Compound & Space group & System & experimental value & Theory & Remark & Result \\
\hline
Sn$_2$OF$_2$ & C2/m & n-type carriers & - & HSE06+SOC & - & Seebeck coefficient at 900 K (doping 1e+18 per cm³) -680 μV/K; Seebeck coefficient at 900 K (doping 1e+19 per cm³) -482 μV/K; Seebeck coefficient at 900 K (doping 1e+20 per cm³) -292 μV/K; Seebeck coefficient at 900 K (doping 1e+21 per cm³) -133 μV/K \\
bcc indium & - & - & - & rSCAN & - & density of states within about 0.2 eV of the Fermi level 0.442 states/eV per atom; mean Fermi velocity 15.97 10⁵ m/s \\
BaB4O7 & Pnma & - & BaB4O7 (monoclinic, P21/c): density 3.57 g/cm³ (single crystal) & DFT-r2SCAN & - & energy above hull 0.0 meV/atom; cohesive energy 6.70 eV/atom; density 4.55 g/cm³ \\
WTc(111) surface & P4$_2$/mmc & - & - & DFT-r2SCAN & - & work function 4.29 eV \\
YCrNpO$_6$ & P-31c & - & - & DFT-r2SCAN & - & nearest neighbours (Cr–O) 1.98 Å; nearest neighbours (Np–O) 2.07 Å; nearest neighbours (Y–O) 2.29 Å \\
CaInF$_3$ & R3m & - & - & r2SCAN shifted to the HSE06 gap & - & refractive index at long wavelengths 1.77; electronic permittivity 3.13; refractive index at 589 nm 1.83; birefringence at long wavelengths 0.005; birefringence at 589 nm 0.011; Abbe number 17 \\
bütschliite K$_2$Ca(CO$_3$)$_2$ & - & holes in the valence band & - & HSE06+SOC & - & Seebeck coefficient at 900 K (doping 1e+18 per cm³) 780 μV/K; Seebeck coefficient at 900 K (doping 1e+19 per cm³) 581 μV/K; Seebeck coefficient at 900 K (doping 1e+20 per cm³) 384 μV/K; Seebeck coefficient at 900 K (doping 1e+21 per cm³) 193 μV/K \\
SrSb$_2$F$_{12}$ & P-1 & - & - & r2SCAN+rVV10 & - & gap slope with pressure -7.1 meV/GPa; calculated gap slope with log volume 0.20 eV; calculated least direct gap slope with log volume 0.33 eV; hydrostatic bulk modulus 27.9 GPa \\
TiCoCuZn & F-43m & - & - & DFT-r2SCAN & - & electrons per atom (filled shells, Ti 3d) 3.2; band centre from the Fermi level (filled shells, Ti 3d) -2.03 eV; electrons per atom (filled shells, Co 3d) 7.8; band centre from the Fermi level (filled shells, Co 3d) -2.42 eV; electrons per atom (filled shells, Cu 3d) 9.7; band centre from the Fermi level (filled shells, Cu 3d) -3.69 eV \\
LaNi3Ga2 & P6/mmm & - & - & DFT-r2SCAN & - & mean Bader basin volume (La) 20.8 Å³; mean Bader basin volume (Ni) 14.8 Å³; mean Bader basin volume (Ga) 14.1 Å³ \\
CaTaNb$_2$O$_8$ & Cmmm & - & - & DFT-r2SCAN & - & absorption of a small sphere in water (400 to 700 nm) 0.69 μm²/μm³; absorption of a small sphere in water (700 to 1350 nm) 5.8 μm²/μm³ \\
ZrWS$_2$Te$_2$ & P3m1 & - & - & rVV10 & - & bulk modulus 39 GPa \\
Ba$_4$Fe$_2$S$_4$I$_5$ & I4/m & - & - & r2SCAN+rVV10 & - & rms displacement at 298 K (Ba, c) 0.120 Å; rms displacement at 298 K (Ba, perpendicular to c) 0.121 Å; rms displacement at 298 K (Fe, c) 0.082 Å; rms displacement at 298 K (Fe, perpendicular to c) 0.108 Å; rms displacement at 298 K (S, c) 0.101 Å; rms displacement at 298 K (S, perpendicular to c) 0.113 Å \\
MnZnB & Cmcm & - & - & DFT-r2SCAN & - & resistivity times mean free path along worst axis 24.5 ×10⁻¹⁶ Ω m² \\
PbSe2 & I4/mcm & holes & - & r2SCAN+SOC & The undoped crystal's own electrons and holes change the coefficient by 10 μV/K or more up to 10²⁰ per cm³ at 300 K, up to 10²⁰ at 600 K and up to 10²⁰ at 900 K, and the second set's often at heavier doping and lower temperature too. Those values, of which some even have their sign reversed, hang on the overlap, and on giving electrons and holes the same relaxation time. r2SCAN can close a real gap. HSE06 gives these bands no gap & Seebeck coefficient at 900 K (doping 1e+18 per cm³) -21 μV/K; Seebeck coefficient at 900 K (doping 1e+19 per cm³) -15 μV/K; Seebeck coefficient at 900 K (doping 1e+20 per cm³) 46 μV/K; Seebeck coefficient at 900 K (doping 1e+21 per cm³) 83 μV/K \\
matlockite-type yttrium oxychloride & - & - & - & DFT-r2SCAN & - & density 4.59 g/cm³; energy above competing phases 17 meV/atom; cohesive energy 6.18 eV/atom \\